Simulation summary

At the PBEsol level, Ba2RuO2Se2 (#12) shows a volume of the conventional unit cell of 298.0 Å³, a number of formula units Z of 2 and a volume per atom of 21.28 Å³. At the HISS level, Mg2CoZn3 (#166) shows a volume of the conventional unit cell (hexagonal axes) of 269.9 Å³ and a number of formula units Z of 3. According to r2SCAN, LaAuZnGa2 (I-4m2) has a volume of the conventional unit cell of 201.6 Å³ and a number of atoms in the cell of 10. According to r2SCAN, CaMoN2 (#194) has a volume of the conventional unit cell of 89.76 Å³ and a number of atoms in the cell of 8. According to r2SCAN+D3(BJ), Nb2ZrSe6 (C2/m) has a volume of the conventional unit cell of 424.1 Å³, a number of formula units Z of 2 and a volume per atom of 23.56 Å³. According to r2SCAN, ZrNbTiGe2 (#65) has a volume of the conventional unit cell of 347.3 Å³ and a number of atoms in the cell of 20. At the LDA level, wurtzite BN shows a volume of the conventional unit cell (Z = 2) of 23.02 Å³ and a volume per atom of 5.756 Å³. According to PET-OMAD-S (machine-learned potential), CaSn2S3 (#139) has a volume of the conventional unit cell (12 atoms) of 280.7 Å³ and a volume per atom of 23.39 Å³. At the PET-OMAD-S (machine-learned potential) level, PtAu (#123) shows a volume of the conventional unit cell (2 atoms) of 31.76 Å³ and a volume per atom of 15.88 Å³. According to r2SCAN, V2NbGa2 (#127) has a volume of the conventional unit cell (Z = 2) of 148.9 Å³. According to PBE, MnP-type PdGe (#62) has a volume of the conventional unit cell of 132.8 Å³, a number of atoms in the cell of 8 and a volume per atom of 16.60 Å³. At the HSE06 level, NaSr8Cu15O16 (#12) shows a volume of the conventional unit cell (80 atoms) of 1193 Å³.